Calculations on Pt2Si (space group I4/mmm) with AM05 yield a unit cell volume of 91.30 Å³, a number of formula units Z of 2 and a volume per atom of 15.22 Å³.
Calculations on VCoGe (space group Pnma) with r²SCAN+rVV10 yield a unit cell volume (Z = 4) of 149.7 Å³ and a volume per atom of 12.48 Å³.
Calculations on CuSi (space group Immm, no. 71) with PBEsol+D3(BJ) yield a unit cell volume (8 atoms) of 106.4 Å³ and a volume per atom of 13.30 Å³.
With r²SCAN+U+rVV10, we obtain for SrCaCuO2I2 (space group Cmcm, no. 63) a unit cell volume (28 atoms) of 618.2 Å³ and a volume per atom of 22.08 Å³.
With DFT (r2SCAN), we obtain for Hf2CS (space group R-3m, no. 166) a unit cell volume (hexagonal axes, 12 atoms) of 180.7 Å³.
With MACE-MPA-0 (machine-learned potential), we obtain for TaMnPd6 (space group P4/mmm, no. 123) a unit cell volume of 123.8 Å³, a number of formula units Z of 1 and a volume per atom of 15.48 Å³.
Calculations on Ba2NbSnO6 (space group P4/mmm, no. 123) with DFT-PBE yield a unit cell volume (10 atoms) of 149.7 Å³.
Calculations on Al3B2N3As2 (space group R3m, no. 160) with DFT (r2SCAN) yield a unit cell volume (hexagonal axes) of 379.5 Å³ and a number of atoms in the cell of 30.
With DFT (r2SCAN), we obtain for Sc4AsS3 (space group Cmmm, no. 65) a unit cell volume (16 atoms) of 294.4 Å³ and a volume per atom of 18.40 Å³.
With DFT (r2SCAN), we obtain for Ti2Au (space group I4/mmm, no. 139) a unit cell volume (Z = 2) of 101.9 Å³.
With DFT (r2SCAN), we obtain for Sr2MgGe2O7 melilite a unit cell volume of 356.2 Å³ and a number of atoms in the cell of 24.
With SevenNet-l3i5 (machine-learned potential), we obtain for Rb2AsOF5 (space group I4mm, no. 107) a unit cell volume of 342.5 Å³, a number of formula units Z of 2 and a volume per atom of 19.03 Å³.
Calculations on Ti3Co4Ag (space group R-3m) with PET-OMat-S (machine-learned potential) yield a unit cell volume (hexagonal axes) of 316.5 Å³ and a number of formula units Z of 3.
Calculations on LaAl3Te6 (space group Cc, no. 9) with r²SCAN+rVV10 yield a unit cell volume of 1340 Å³ and a number of formula units Z of 4.
With HISS, we obtain for YPd5Te (space group P4/mmm, no. 123) a unit cell volume (7 atoms) of 127.3 Å³ and a volume per atom of 18.18 Å³.
With PBE+D3(BJ), we obtain for Al4TeSe2S (space group P3m1, no. 156) a unit cell volume (8 atoms) of 201.2 Å³.